Simulation summary

r2SCAN run on La8CoIn2 [C2/m] finished: states at the Fermi level per eV per atom of its element (La 5d) = 0.90, states at the Fermi level per eV per atom of its element (La 4f) = 0.11, states at the Fermi level per eV per atom of its element (Co 3d) = 0.50, states at the Fermi level per eV per atom of its element (In 5s) = 0.016, states at the Fermi level per eV per atom of its element (In 5p) = 0.25
r2SCAN+rVV10 run on monoclinic mercury beryllium selenide HgBe₄Se₅ [P2₁] finished: formation energy = -0.8 eV per atom